Simulation summary

DFT-r2SCAN run on SrCa4(PO4)3F (space group P63) finished: unit-cell volume (Z = 2) = 534.7 Å³
DFT-r2SCAN run on trigonal Cs₂Ga₂Sb₂O₇ (space group No. 164) finished: conventional cell volume (Z = 1) = 266.4 Å³, volume per atom = 20.49 Å³